Task: estimate the r²SCAN+U result for LiWSb2O8 (Cmmm).
Answer: distance to the next valence band of its spin 2.06 eV

Task: estimate the r²SCAN+rVV10 result for K2UNp2Se6 (C2/m).
Answer: distance to the next valence band of its spin 0.01 eV

Task: estimate the r²SCAN+U result for SrAmTiO4 (I4mm).
Answer: distance to the next valence band of its spin 0.00 eV

Q: What does DFT-r2SCAN give for LaPuCd2Sb2O2 (P4mm)?
A: The distance to the next valence band of its spin is 0.00 eV.

Q: What does r²SCAN+U give for SrMnO2I (Cmcm)?
A: The distance to the next valence band of its spin is 0.00 eV.

Q: What does r²SCAN+U give for alpha′-NaV2O5?
A: The distance to the next valence band of its spin is 0.00 eV.

Q: What does DFT-r2SCAN give for Ba4TiIrO8 (Cmmm)?
A: The distance to the next valence band of its spin is 0.00 eV.

Task: estimate the DFT-r2SCAN result for Sr3ZnRu2O9 (P-3m1).
Answer: distance to the next valence band of its spin 0.02 eV

Task: estimate the DFT-r2SCAN result for LaGdO2Te (I4mm).
Answer: distance to the next valence band of its spin 0.04 eV

Task: estimate the DFT-r2SCAN result for CsRb3Os2O8 (P-3m1).
Answer: distance to the next valence band of its spin 0.00 eV

Task: estimate the r²SCAN+rVV10 result for Na2Bi2PaSe6 (C2/m).
Answer: distance to the next valence band of its spin 1.38 eV and distance to the valence top of the other spin 1.38 eV

Task: estimate the r²SCAN+rVV10 result for NaTlReCl6 (P-31c).
Answer: distance to the next valence band of its spin 0.00 eV

Q: What does r²SCAN+U give for cubic Cr3B7O13Br?
A: The distance to the next valence band of its spin is 0.00 eV.

Task: estimate the r²SCAN+rVV10 result for RbYPuBr6 (P-31c).
Answer: distance to the next valence band of its spin 0.00 eV

Q: What does r²SCAN+U+rVV10 give for K3NaCo2Cl8 (P-3m1)?
A: The distance to the next valence band of its spin is 0.00 eV.

Q: What does DFT-r2SCAN give for Cs3NaOs2O8 (P-3m1)?
A: The distance to the next valence band of its spin is 0.00 eV.

Q: What does r²SCAN+rVV10 give for In2AlCrTe6 (C2/c)?
A: The distance to the next valence band of its spin is 0.02 eV.

Q: What does r²SCAN+U give for TlFeMo2O8 (Pnma)?
A: The distance to the next valence band of its spin is 0.00 eV.

Q: What does DFT-r2SCAN give for Rb2SrOs2O7 (I4/mmm)?
A: The distance to the next valence band of its spin is 0.00 eV.

Q: What does r²SCAN+rVV10 give for Na3LiU3Se8 (R-3m)?
A: The distance to the next valence band of its spin is 0.00 eV.

Task: estimate the DFT-r2SCAN result for Cs3RbCu2F9 (P-3m1).
Answer: distance to the next valence band of its spin 0.97 eV

Task: estimate the r²SCAN+U result for CsNa2CeBr6 (R3).
Answer: distance to the next valence band of its spin 1.25 eV and distance to the valence top of the other spin 1.25 eV

Q: What does r²SCAN+U give for La3Co2O9 (Cc)?
A: The distance to the next valence band of its spin is 0.00 eV.

Task: estimate the r²SCAN+U+rVV10 result for BaSn2VCl8 (P-1).
Answer: distance to the next valence band of its spin 0.02 eV

Q: What does r²SCAN+U give for Sr3NiOs2O9 (P-3m1)?
A: The distance to the next valence band of its spin is 0.00 eV.

Task: estimate the r²SCAN+rVV10 result for Cs2PbUS4 (P2/m).
Answer: distance to the next valence band of its spin 0.30 eV

Task: estimate the DFT-r2SCAN result for Rb3MoH7 (Fmm2).
Answer: distance to the next valence band of its spin 0.00 eV